MoO3 (P4/nmm) / DFT-PBEsol / conventional cell volume 112.1 Å³ / number of formula units Z 2
spinel CdFe2O4 (Fd-3m) / vdW-DF2 / unit cell volume (56 atoms) 712.9 Å³ / volume per atom 12.73 Å³
FePtNi10 (C2/m) / r2SCAN+rVV10 / unit-cell volume (Z = 2) 263.9 Å³
monoclinic Ga5N2As2Sb (Cm) / DFT-PBEsol / volume of the conventional unit cell (Z = 2) 366.0 Å³
orthorhombic Cs2PtS2 (Immm) / PET-OMAD-S (machine-learned potential) / unit cell volume 278.8 Å³ / number of atoms in the cell 10 / volume per atom 27.88 Å³
SrGa2O4 (P21) / DFT-r2SCAN / conventional cell volume 404.9 Å³ / number of formula units Z 4 / volume per atom 14.46 Å³
cubic Sc6In2N (Fm-3m) / DFT-PBEsol / conventional cell volume (Z = 4) 706.1 Å³ / volume per atom 19.61 Å³
CsAgHfTe3 (P21/m) / r2SCAN+rVV10 / unit cell volume (Z = 2) 405.1 Å³
orthorhombic KCu(CO3)F (Pmc2_1) / DFT-r2SCAN / cell volume 179.8 Å³ / number of atoms in the cell 14 / volume per atom 12.84 Å³
monoclinic Hf2Zr4C3Sb3 (C2/c) / DFT-r2SCAN / volume of the unit cell 854.4 Å³ / number of formula units Z 4
triclinic Sr16AcBi8Sc7O48 (P-1) / DFT-r2SCAN / unit cell volume (80 atoms) 1132 Å³
hexagonal La6IrGa2 (P-62m) / DFT-PBEsol / unit cell volume (Z = 1) 250.0 Å³
tetragonal HfNbGe2O8 (I-4) / DFT-PBE / volume of the unit cell 251.3 Å³ / number of atoms in the cell 24
monoclinic LiLuSn2N4 (P2/m) / DFT-r2SCAN / unit cell volume 95.68 Å³ / number of formula units Z 1
cubic VW3 (Fm-3m) / DFT (LDA) / unit cell volume (Z = 4) 236.3 Å³
triclinic ZnAl3AsSe4 (P1) / DFT-HSE06 / unit-cell volume 215.8 Å³ / number of formula units Z 1 / volume per atom 23.98 Å³